Simulation summary

crystal  symmetry  theory  result
CrLi8  #139  r2SCAN  volume of the unit cell (18 atoms) 356.5 Å³
ScInN2  #166  PBEsol  unit-cell volume (hexagonal axes) 284.6 Å³; number of formula units Z 6
KFeO2  #61  LAK  unit cell volume 1005 Å³; number of atoms in the cell 64
Ta2MoO8  #35  MS2  cell volume (Z = 2) 304.5 Å³; volume per atom 13.84 Å³
Cs3PSeS2  #8  PBEsol  cell volume 476.9 Å³; number of atoms in the cell 14
Sc3Al  #221  PBEsol  cell volume (Z = 1) 83.73 Å³
HfFeGe2  #55  r2SCAN  volume of the unit cell (48 atoms) 745.4 Å³; volume per atom 15.53 Å³
GaSc2N3  Amm2  r2SCAN  volume of the unit cell (Z = 4) 304.5 Å³; volume per atom 12.69 Å³
La2CuIn3  #191  r2SCAN  cell volume (Z = 2) 321.8 Å³; volume per atom 26.82 Å³
Mo5V3  #65  r2SCAN  unit cell volume 235.1 Å³; number of atoms in the cell 16
BaGeSi3O9  #40  r2SCAN  unit cell volume 711.2 Å³; number of formula units Z 4
C11H11BrN2O2S  #2  r²SCAN+rVV10  volume of the conventional unit cell (56 atoms) 600.9 Å³; volume per atom 10.73 Å³
ordered Sc0.75Al0.25N  #47  r2SCAN  cell volume V 85.92 Å³; number of atoms in the cell 8
V2IrC  #160  PBEsol  unit cell volume (hexagonal axes, 12 atoms) 134.4 Å³
Sb6WO12  #148  PET-OMat-S (machine-learned potential)  unit-cell volume (hexagonal axes) 1004 Å³; number of formula units Z 3
Nb6CoRh  #200  r2SCAN  cell volume V (Z = 1) 133.0 Å³